First-principles data

Y3PdMg2 (space group P4/mmm) by PET-OMat-S (machine-learned potential) -> cell volume V (Z = 1) 151.7 Å³, volume per atom 25.28 Å³
Zn2NiO4 (space group P4122) by r2SCAN+U -> cell volume V 280.3 Å³, number of formula units Z 4
Ni3ScSi2 (space group P6/mmm) by MACE-MPA-0 (machine-learned potential) -> cell volume V 79.26 Å³, number of atoms in the cell 6
Cs3LaS6Y2 (space group Cm) by DFT-r2SCAN -> cell volume V (Z = 2) 731.0 Å³, volume per atom 30.46 Å³
AgBiCuO3 (space group Pc) by DFT-r2SCAN -> cell volume V 338.8 Å³, number of formula units Z 4, volume per atom 14.12 Å³
CoPtNi3Al3 (space group Amm2) by DFT-HSE06 -> cell volume V (Z = 2) 190.5 Å³
CuNi3O4 (space group P4/mmm) by DFT-r2SCAN -> cell volume V (Z = 1) 72.72 Å³
AsBiCs4Sb4 (space group Fmm2) by PET-MAD-S 1.6 (machine-learned potential) -> cell volume V 1960 Å³, number of formula units Z 4
PdNb2Te6 (space group C2/m) by r2SCAN+rVV10 -> cell volume V 491.2 Å³, number of atoms in the cell 18
Zn2TeSe (space group P-4m2) by PBE+D3(BJ) -> cell volume V 101.0 Å³, number of formula units Z 1
Bi2O7Se2Th3 (space group P-3m1) by DFT-r2SCAN -> cell volume V (Z = 2) 509.0 Å³
Sb2Sc2Se3Te3 (space group Imm2) by DFT-PBEsol -> cell volume V 528.6 Å³, number of formula units Z 2
Ge3Pd2Sm3 (space group Cmcm) by DFT-r2SCAN -> cell volume V 684.8 Å³, number of atoms in the cell 32
Ag5Pd3 (space group P2/m) by r2SCAN+rVV10 -> cell volume V 127.9 Å³, number of formula units Z 1
Na2Mn2(C2O4)(SO3)2·2H2O (space group C2/c) by r2SCAN+U+rVV10 -> cell volume V 1104 Å³, number of atoms in the cell 96
Ac4PbTe3 (space group I4/mmm) by r2SCAN+rVV10 -> cell volume V (Z = 2) 609.9 Å³
CoNi2Si4Zr (space group Pmm2) by DFT-PBEsol -> cell volume V (8 atoms) 101.9 Å³
MgAgAs-type LuNiSb by DFT-r2SCAN -> cell volume V 242.2 Å³, number of atoms in the cell 12
Br5CuKLi3 (space group P21) by r2SCAN+rVV10 -> cell volume V 539.8 Å³, number of formula units Z 2
FeSbO3 (space group R-3) by r2SCAN+U+rVV10 -> cell volume V (hexagonal axes, 30 atoms) 449.7 Å³, volume per atom 14.99 Å³
LaSn (space group Pm-3m) by MACE-MPA-0 (machine-learned potential) -> cell volume V (2 atoms) 63.14 Å³, volume per atom 31.57 Å³
In3BN4 (space group P3m1) by MACE-MPA-0 (machine-learned potential) -> cell volume V 109.8 Å³, number of atoms in the cell 8
Ni2Si2V (space group I4/mmm) by DFT-r2SCAN -> cell volume V (Z = 2) 122.5 Å³
2H-AgAlO2 by PET-OMat-S (machine-learned potential) -> cell volume V 90.88 Å³, number of atoms in the cell 8, volume per atom 11.36 Å³
BaO6PbSn2 (space group P4/mmm) by DFT-r2SCAN (remark: doubtful) -> cell volume V (Z = 1) 138.7 Å³
V2TiMoSi4 (space group Pmm2) by AM05 -> cell volume V 108.7 Å³, number of formula units Z 1
MnAlO3 (space group Pna21) by DFT-r2SCAN -> cell volume V 395.6 Å³, number of atoms in the cell 40
Cu2Mn4NPd2 (space group I4/mmm) by DFT-r2SCAN -> cell volume V 231.7 Å³, number of atoms in the cell 18
hcp Al by DFT-PBE -> cell volume V 33.25 Å³, number of atoms in the cell 2, volume per atom 16.63 Å³
rock-salt TaC (space group Fm-3m) by LAK -> cell volume V (8 atoms) 90.75 Å³
ClO3Rb (space group R3m) by DFT-r2SCAN -> cell volume V (hexagonal axes, Z = 3) 256.7 Å³
S3Sn (space group P4/nmm) by DFT (LDA) -> cell volume V (Z = 2) 157.3 Å³, volume per atom 19.66 Å³